DFT results

* Au2ZnSnS4 (gold zinc tin sulfide) (No. 112): MACE-MPA-0 (machine-learned potential) cell volume V (16 atoms) 369.7 Å³
* NaNbO3 (R3c): PET-OMat-S (machine-learned potential) unit cell volume (hexagonal axes) 377.6 Å³, number of atoms in the cell 30
* ScTiO3 (scandium titanium oxide) (No. 155): r2SCAN meta-GGA unit cell volume (hexagonal axes, 30 atoms) 332.1 Å³, volume per atom 11.07 Å³
* InAlMgO4 (R3m): DFT (PBE) unit-cell volume (hexagonal axes, 21 atoms) 241.9 Å³
* Co3GeSi5 (No. 164): r2SCAN meta-GGA conventional cell volume 231.1 Å³, number of formula units Z 2
* FeRh2O4(OH) (Imm2): r²SCAN+rVV10 cell volume V 359.6 Å³, number of atoms in the cell 36
* Sn5Ge3O8 (No. 25): r²SCAN+rVV10 conventional cell volume (16 atoms) 254.0 Å³, volume per atom 15.88 Å³
* LaAg7O12 (lanthanum silver oxide) (No. 204): DFT (PBEsol) volume of the unit cell 478.3 Å³, number of formula units Z 2
* Sc4SbSe2 (No. 63): r2SCAN meta-GGA cell volume (28 atoms) 623.3 Å³
* LiGdCl4 (I41/a): r²SCAN+rVV10 unit cell volume 542.2 Å³, number of atoms in the cell 24, volume per atom 22.59 Å³
* LaYRh2In4 intermetallic (No. 12): r2SCAN meta-GGA volume of the unit cell 719.1 Å³, number of atoms in the cell 32
* Na4Zn2FeCuF12 (No. 8): SevenNet-0 (machine-learned potential) unit cell volume 483.0 Å³, number of formula units Z 2
* InGa2AlO6 (indium gallium aluminum oxide) (No. 15): r2SCAN meta-GGA cell volume 440.4 Å³, number of formula units Z 4
* WReSe4 (P-6m2): optB88-vdW volume of the unit cell (6 atoms) 129.0 Å³, volume per atom 21.49 Å³
* TiVO4 (titanium vanadium oxide) (No. 113): MACE-MPA-0 (machine-learned potential) unit cell volume 126.5 Å³, number of formula units Z 2
* copper monoxide (CuO) (No. 131): DFT-LDA volume of the unit cell (4 atoms) 41.34 Å³, volume per atom 10.33 Å³
* Hf2Co intermetallic (No. 140): r2SCAN meta-GGA volume of the conventional unit cell 213.5 Å³, number of formula units Z 4
* TiTa3Nb2 intermetallic (No. 65): DFT (PBEsol) volume of the conventional unit cell (12 atoms) 208.7 Å³
* Mn (Fm-3m): MEAM (force field) unit cell volume 50.07 Å³, number of atoms in the cell 4, volume per atom 12.52 Å³
* Mo3O5 (molybdenum oxide) (No. 15): r²SCAN+U volume of the conventional unit cell (Z = 4) 391.0 Å³
* Al4N3P (No. 121): DFT (PBEsol) unit cell volume 199.4 Å³, number of formula units Z 2
* Pt2SSe2Te (No. 156): rev-vdW-DF2 volume of the conventional unit cell (6 atoms) 131.5 Å³
* YSc2InN4 (yttrium scandium indium nitride) (No. 12): DFT-LDA unit cell volume 192.3 Å³, number of atoms in the cell 16
* Zn3SbI3 (Pm): r2SCAN meta-GGA volume of the conventional unit cell (7 atoms) 239.7 Å³
* neptunia (NpO2) (No. 225): r2SCAN meta-GGA unit cell volume 160.1 Å³, number of atoms in the cell 12
* LuCo3 intermetallic (No. 166): r²SCAN0 conventional cell volume (hexagonal axes) 554.8 Å³, number of formula units Z 9, volume per atom 15.41 Å³
* cubic boron monoarsenide: PET-MAD-S 1.6+D3(BJ) (machine-learned potential) cell volume V (Z = 4) 108.1 Å³
* NdMg2Si2 (P4/mmm): r2SCAN meta-GGA unit cell volume (Z = 1) 105.0 Å³, volume per atom 21.00 Å³
* α-manganese monoarsenide (No. 194): PBE0 cell volume V 74.64 Å³, number of atoms in the cell 4
* Nb2Cr3Co intermetallic (No. 166): MACE-MPA-0 (machine-learned potential) conventional cell volume (hexagonal axes, Z = 3) 246.1 Å³
* Nb (Im-3m): DFT (PBE) unit cell volume 36.16 Å³, number of atoms in the cell 2
* La2Zn17 intermetallic (No. 166): r2SCAN meta-GGA unit cell volume (hexagonal axes, 57 atoms) 928.0 Å³